Computed values

V on AlGaSb2(001) by r²SCAN => interface energy E_int 0.73 J/m^2
YAgGe₂S₄ (P2/m, no. 10) by TM (remark: doubtful) => electron effective mass m* 0.62 m0